First-principles data

Within rev-vdW-DF2, Hg2O4Te [P2/c] is found to have a conventional cell volume (Z = 2) of 268.6 Å³ and a volume per atom of 19.18 Å³.

LiSn [I4_1/a] was studied in r2SCAN meta-GGA, where its volume of the conventional unit cell equals 737.3 Å³ and its number of atoms in the cell equals 32.

Hf2O8SiSn [P-1] was studied in DFT (PBE), where its unit cell volume equals 138.6 Å³ and its number of atoms in the cell equals 12.

AsPRu4 [P4mm] was studied in LAK, where its unit cell volume equals 88.09 Å³, its number of formula units Z equals 1 and its volume per atom equals 14.68 Å³.

Within HSE06+D3, Cs2Li4NaSbTe2 [P4/nmm] is found to have a cell volume V (Z = 2) of 532.2 Å³.

Within r2SCAN+rVV10, AsLiO6Te [P-42_1m] is found to have a conventional cell volume of 175.3 Å³ and a number of formula units Z of 2.

Mn2O20Ta6Zn3 [P1] was studied in r2SCAN+U, where its unit cell volume equals 370.1 Å³ and its number of atoms in the cell equals 31.

B2FeNi [Pmn2_1] was studied in DFT (PBE), where its unit cell volume equals 63.33 Å³ and its number of formula units Z equals 2.

LiNi6Al6 [P6/mmm] was studied in DFT (PBE), where its cell volume V equals 169.9 Å³, its number of atoms in the cell equals 13 and its volume per atom equals 13.07 Å³.

Within DFT (PBE), MoS8Sn3 [R-3m] is found to have a cell volume V (hexagonal axes) of 865.5 Å³ and a number of atoms in the cell of 36.

AlAsNi2 [Pmn2_1] was studied in MACE-MPA-0 (machine-learned potential), where its cell volume (Z = 2) equals 108.3 Å³.

Within DFT-LDA, Au2Cl6Re [R-3] (remark: not the ground state; doubtful) is found to have a unit-cell volume (hexagonal axes) of 537.5 Å³, a number of formula units Z of 3 and a volume per atom of 19.91 Å³.

Within DFT (PBE), ZrGeSi2O8 [P3m1] is found to have a volume of the conventional unit cell of 256.3 Å³ and a number of formula units Z of 1.

Within PBE+D3(BJ), SSeSn [P-6m2] is found to have a unit cell volume (6 atoms) of 137.2 Å³.

Within r2SCAN+rVV10, AlAsBeSe [Pmn2_1] is found to have a unit-cell volume (8 atoms) of 159.2 Å³.

Ta2W3Zr [P4/mmm] was studied in r2SCAN meta-GGA, where its conventional cell volume (Z = 1) equals 104.7 Å³.